Calculated properties

With r2SCAN+rVV10, we obtain for Nb2SeO6 [P1] a volumetric mass density of 4.87 g/cc, an energy relative to competing phases of 31 meV/atom and a cohesive energy of the solid of 6.08 eV atom⁻¹.

Calculations on the (103) surface of CsBa2Cr2F11 [I4/mmm] (ending in half a plane of F over 2 F) with r2SCAN+U yield a filled surface-state position with respect to the VB maximum of 1.00 eV, a depth of empty surface states below the conduction band minimum of 1.43 eV and a directionally averaged tensile surface stress of 0.2 N/m.

With r²SCAN, we obtain for orthorhombic titanium molybdenum boride TiMoB<sub>3</sub> [Cmcm] a minimum B–B interatomic distance of 1.75 Å, a NN Mo–B separation of 2.32 Å and a NN Ti–B separation of 2.36 Å.

With r²SCAN, we obtain for cubic intermetallic ScNi<sub>2</sub>Zn [Fm-3m] an imaginary part of the interband dielectric function at 0.5 eV of 18, an imaginary part of the interband dielectric function at 0.75 eV of 19, an imaginary part of the interband dielectric function at 1 eV of 29, an imaginary part of the interband dielectric function at 1.25 eV of 17, an imaginary part of the interband dielectric function at 1.5 eV of 12 and an imaginary part of the interband dielectric function at 2 eV of 12.